First-principles data

According to r2SCAN, the (001) surface plane of BaGe2O5 (space group Cmce) has an adsorption energy E_ads of H2O on a surface metal or metalloid cation of -0.59 eV, an adsorption energy E_ads of NH3 on a surface metal or metalloid cation of -0.47 eV and a relative energy of adsorption ΔEad(H2O) − ΔEad(NH3) at a surface metal or metalloid ion of -0.12 eV.

At the r2SCAN level, the (100) surface plane of AgS3O10 (space group C2/c) (on: cation) shows an adsorption energy E_ads of H2O on a surface metal or metalloid cation of -0.68 eV.